DFT results

Q: What does r2SCAN give for Sm2(CN2)3 (C2/m)?
A: The rms displacement along one axis at 298 K (Sm) is 0.073 Å, the rms displacement along one axis at 298 K (C) is 0.086 Å and the rms displacement along one axis at 298 K (N) is 0.098 Å.

Task: estimate the r2SCAN result for Ni20Ga3B6 (Fm-3m).
Answer: rms displacement along one axis at 298 K (Ni) 0.067 Å, rms displacement along one axis at 298 K (Ga) 0.083 Å and rms displacement along one axis at 298 K (B) 0.072 Å

Q: What does r2SCAN give for MgBeSn2P4 (I-4)?
A: The rms displacement along one axis at 298 K (Mg) is 0.102 Å, the rms displacement along one axis at 298 K (Be) is 0.101 Å, the rms displacement along one axis at 298 K (Sn) is 0.089 Å and the rms displacement along one axis at 298 K (P) is 0.090 Å.

Task: estimate the r2SCAN result for Hf2ZrC3 (P-3m1).
Answer: rms displacement along one axis at 298 K (Hf) 0.047 Å, rms displacement along one axis at 298 K (Zr) 0.048 Å and rms displacement along one axis at 298 K (C) 0.059 Å